First-principles data

crystal  space group  method  remark  result
FeP  I4/mmm, #139  DFT-PBEsol  -  volume of the conventional unit cell (Z = 2) 49.41 Å³
BOBr  P6_3/m, #176  DFT (r2SCAN)  -  unit cell volume 395.8 Å³; number of atoms in the cell 18
BaNd2PdO5  P4/mbm, #127  DFT (r2SCAN)  -  volume of the conventional unit cell 270.5 Å³; number of formula units Z 2
Ru3Zn2Al2  I4/mmm, #139  DFT (r2SCAN)  -  volume of the unit cell 187.9 Å³; number of atoms in the cell 14
GeSn5O6  Cm  DFT-PBE  -  unit cell volume (Z = 2) 438.9 Å³; volume per atom 18.29 Å³
NiO  I4/mmm, #139  DFT (r2SCAN)  not the ground state  unit cell volume 36.76 Å³; number of formula units Z 2
CuSbSe  Pnma  DFT-PBEsol  -  volume of the conventional unit cell 290.3 Å³; number of formula units Z 4
TlSbO2  C2/c, #15  r2SCAN+rVV10  -  unit cell volume (16 atoms) 318.2 Å³
ordered Sb2S1.5Se1.5  Pmc2_1, #26  MACE-MPA-0+D3(BJ) (machine-learned potential)  -  volume of the conventional unit cell (20 atoms) 509.7 Å³
Ag8Ge  I4/mmm  DFT (r2SCAN)  -  unit cell volume 311.6 Å³; number of formula units Z 2
Cd5Zn3SSe7  R3m, #160  PET-OMat-S (machine-learned potential)  -  unit cell volume (hexagonal axes) 1297 Å³; number of atoms in the cell 48; volume per atom 27.03 Å³
Li2VO3  C2/c, #15  r2SCAN+U  -  volume of the unit cell (Z = 4) 240.2 Å³
SnO2  P3221  PET-OMAD-S (machine-learned potential)  -  cell volume 148.3 Å³; number of atoms in the cell 9
MoC  I4_1md, #109  DFT (r2SCAN)  -  unit cell volume 82.72 Å³; number of atoms in the cell 8; volume per atom 10.34 Å³
Mo4NiGaS8  F-43m, #216  DFT (r2SCAN)  -  unit cell volume (56 atoms) 969.2 Å³; volume per atom 17.31 Å³
Nb4ZrC4  I4/m, #87  DFT (r2SCAN)  -  cell volume V (Z = 2) 231.0 Å³